Calculated properties

formula; space group; functional; result
Bi2 Y1; No. 63; PET-OMat-S (machine-learned potential); "cell volume V 360.4 Å³; number of formula units Z 4; volume per atom 30.04 Å³"
TiRhAgSn; F-43m; PET-MAD-S 1.6 (machine-learned potential); "cell volume V (Z = 4) 267.0 Å³; volume per atom 16.69 Å³"